Calculated properties

Tb5BiTe5 (C2/m) | r2SCAN+rVV10 | cell volume V 699.8 Å³ | number of formula units Z 2
FeOCl (Pmmn) | LAK | volume of the conventional unit cell (Z = 2) 100.2 Å³
shandite-type Ni3In2S2 | LDA | unit cell volume (hexagonal axes) 318.3 Å³ | number of formula units Z 3
MgAg2Zn (P4/mmm) | r2SCAN | unit cell volume 66.80 Å³ | number of formula units Z 1
La2Rh2Zn3 (C2/m) | r2SCAN | unit cell volume 281.8 Å³ | number of atoms in the cell 14
Ti5Pt2B8 (Pmmm) | r2SCAN | unit cell volume 297.9 Å³ | number of atoms in the cell 30
K2NiF4-type Ba2RuO4 (I4/mmm) | r2SCAN | unit cell volume (Z = 2) 214.3 Å³
ordered Al0.5In1.5S3 (Cm) | HSE06 | cell volume V (20 atoms) 585.7 Å³
KPt3In5Ga (P-3m1) | r2SCAN+rVV10 | cell volume V (Z = 2) 500.8 Å³
ReRu3 (P63/mmc) | MS1 | unit cell volume (Z = 2) 108.9 Å³
NaLiH2 (P4/mmm) | PBE | unit cell volume 45.84 Å³ | number of atoms in the cell 4
CrMoAs2 (Pmc21) | CHGNet 0.3.0 (machine-learned potential) | volume of the conventional unit cell (Z = 2) 128.2 Å³
Y4Ag2InGa (R-3m) | PBEsol | unit-cell volume (hexagonal axes) 565.7 Å³ | number of formula units Z 3
LiPt2Al (I4/mmm) | r2SCAN | volume of the conventional unit cell 106.6 Å³ | number of atoms in the cell 8 | volume per atom 13.33 Å³
La3N2S (C2/m) | r2SCAN | unit cell volume 249.0 Å³ | number of formula units Z 2
Mn2AsCl (P-3m1) | r2SCAN+U+rVV10 | cell volume (Z = 2) 169.6 Å³